Calculated properties

Compound  Symmetry  Theory  Normalized first moment of the occupied Se 4p projected density of states about EF [eV]
La3PSe2  P-3m1  r²SCAN+rVV10  -4.36